{"compound": "TaPdS2", "space_group": "P-6m2", "system": "on the lattice of VPdS2", "method": "r²SCAN", "resistivity–mean free path product in the basal plane [10⁻¹⁶ Ω m²]": 15.92, "c-axis resistivity–mean free path product [10⁻¹⁶ Ω m²]": 21.42}
{"compound": "tetragonal PtIrTi4", "space_group": "P4/mmm, #123", "method": "PBEsol", "resistivity–mean free path product in the basal plane [10⁻¹⁶ Ω m²]": 11.02, "c-axis resistivity–mean free path product [10⁻¹⁶ Ω m²]": 16.41, "Poisson's ratio (Hill)": 0.300, "longitudinal acoustic velocity (polycrystalline average) [km s⁻¹]": 5.340, "aggregate shear-wave velocity V_S [km s⁻¹]": 2.856, "Debye temperature from elastic wave velocities [K]": 383.4}
{"compound": "rhombohedral ZnTa2C", "space_group": "R-3m, #166", "method": "r²SCAN", "resistivity–mean free path product in the basal plane [10⁻¹⁶ Ω m²]": 32.43, "c-axis resistivity–mean free path product [10⁻¹⁶ Ω m²]": 27.36}
{"compound": "tetragonal SnPd2Au", "space_group": "P4/mmm, #123", "system": "on the lattice of AuAg2Sn", "method": "PBEsol", "resistivity–mean free path product in the basal plane [10⁻¹⁶ Ω m²]": 14.15, "c-axis resistivity–mean free path product [10⁻¹⁶ Ω m²]": 9.010}